DFT results

With r2SCAN meta-GGA, we obtain for Ga4 Pr9 (space group I4/m) an Im ε_inter at ħω = 3 eV of 14 and an Im ε_inter at ħω = 5 eV of 4.9.

Calculations on a neutral Nb monovacancy in B1 C2 Nb4 (space group Cmcm) (site 8f at 0 0.27 0.62, Nb-rich) with r2SCAN meta-GGA yield an unrelaxed formation energy E_f of 4.86 eV and a change in total magnetic moment of 0.0 μB.

Calculations on cubic gadolinium pyrogermanate with r2SCAN and HSE06 yield an ε(0) of 17.5.

Calculations on In1 Li1 O3 Sr1 (space group P21/m) with r2SCAN meta-GGA yield a dNN(Li–O) of 1.87 angstrom, a dNN(In–O) of 2.15 angstrom and a dNN(Sr–O) of 2.55 angstrom.